Within PBEsol+DMFT at 600 K with a fixed double counting, Zr$_2$Fe$_3$Si [R$\bar{3}$m, No. 166] (double counting: fixed, kelvin: 600) is found to have a magnetic-ion contribution to the states at the poorer edge of the DMFT gap (0 if there is no gap or a wide band sets it) of 0.0 %.
Within PBEsol+DMFT at 600 K with a fixed double counting, GeV$_5$O$_{12}$ [Cmmm, No. 65] (double counting: fixed, kelvin: 600) is found to have a magnetic-ion contribution to the states at the poorer edge of the DMFT gap (0 if there is no gap or a wide band sets it) of 0.0 %.
Within PBEsol+DMFT at 600 K with U = 8.5 eV and a fixed double counting, CaCu5-type LaNi$_5$ (u: 8.5, double counting: fixed, kelvin: 600) is found to have a magnetic-ion contribution to the states at the poorer edge of the DMFT gap (0 if there is no gap or a wide band sets it) of 0.0 %.
Within PBEsol+DMFT at 600 K, TiSeI [P3m1, No. 156] (double counting: following, kelvin: 600) is found to have a magnetic-ion contribution to the states at the poorer edge of the DMFT gap (0 if there is no gap or a wide band sets it) of 0.0 %.
Within PBEsol+DMFT at 600 K, CrS [C2/c] (double counting: following, kelvin: 600) is found to have a magnetic-ion contribution to the states at the poorer edge of the DMFT gap (0 if there is no gap or a wide band sets it) of 0.0 %.
Within PBEsol+DMFT at 600 K with a fixed double counting, MnIr2 [Pnma] (double counting: fixed, kelvin: 600) is found to have a magnetic-ion contribution to the states at the poorer edge of the DMFT gap (0 if there is no gap or a wide band sets it) of 0.0 %.
Within PBEsol+DMFT at 600 K, NaFe$_2$O$_4$ [P$\bar{1}$, No. 2] (double counting: following, kelvin: 600) is found to have a magnetic-ion contribution to the states at the poorer edge of the DMFT gap (0 if there is no gap or a wide band sets it) of 43 %.
Within PBEsol+DMFT at 300 K with a fixed double counting, B20 MnSi [P213] (double counting: fixed, kelvin: 300) is found to have a magnetic-ion contribution to the states at the poorer edge of the DMFT gap (0 if there is no gap or a wide band sets it) of 0.0 %.
Ni$_2$Te [P$\bar{3}$m1, No. 164] (double counting: fixed, kelvin: 600) was studied in PBEsol+DMFT at 600 K with a fixed double counting, where its magnetic-ion contribution to the states at the poorer edge of the DMFT gap (0 if there is no gap or a wide band sets it) equals 0.0 %.
Within PBEsol+DMFT at 600 K with a fixed double counting, Ti$_4$NH$_3$ [R$\bar{3}$m, No. 166] is found to have a magnetic-ion contribution to the states at the poorer edge of the DMFT gap (0 if there is no gap or a wide band sets it) of 0.0 %.
Rb7Ni2F11 [I4/mmm] (double counting: following, kelvin: 600) was studied in PBEsol+DMFT at 600 K, where its magnetic-ion contribution to the states at the poorer edge of the DMFT gap (0 if there is no gap or a wide band sets it) equals 88 %.
Within PBEsol+DMFT at 600 K, RuVO$_4$ [Cc, No. 9] (double counting: following, kelvin: 600) is found to have a magnetic-ion contribution to the states at the poorer edge of the DMFT gap (0 if there is no gap or a wide band sets it) of 0.0 %.
Within PBEsol+DMFT at 600 K, ThMnSbN [P4/nmm] (double counting: following, kelvin: 600) is found to have a magnetic-ion contribution to the states at the poorer edge of the DMFT gap (0 if there is no gap or a wide band sets it) of 18 %.
Be$_2$Fe(PO$_4$)$_2$ [P$\bar{3}$, No. 147] (double counting: following, kelvin: 600) was studied in PBEsol+DMFT at 600 K, where its magnetic-ion contribution to the states at the poorer edge of the DMFT gap (0 if there is no gap or a wide band sets it) equals 97 %.
Within PBEsol+DMFT at 600 K with a fixed double counting, Zr2Fe [I4/mcm] (double counting: fixed, kelvin: 600) is found to have a magnetic-ion contribution to the states at the poorer edge of the DMFT gap (0 if there is no gap or a wide band sets it) of 0.0 %.
Within PBEsol+DMFT at 600 K, Al3CrO6 [R3] (double counting: following, kelvin: 600) is found to have a magnetic-ion contribution to the states at the poorer edge of the DMFT gap (0 if there is no gap or a wide band sets it) of 81 % and a mean long-time local moment on chromium in dynamical mean-field theory of 2.9 μ_B.